DFT results

Calculations on triclinic PtS₄Se₂Sn₃Te₂ in P1 with r2SCAN+D3(BJ) yield a unit cell volume of 299.5 Å³, a number of formula units Z of 1 and a volume per atom of 24.96 Å³.

Calculations on tetragonal Pb₂Ru in I4/mcm with PET-MAD-S 1.6 (machine-learned potential) yield a cell volume of 264.9 Å³ and a number of formula units Z of 4.